Calculations on Ti4Fe (I4/m) (at 6 GPa) with DFT-HSE06 yield a lowest zone-center optical phonon frequency (negative if imaginary) of 48.90 1/cm.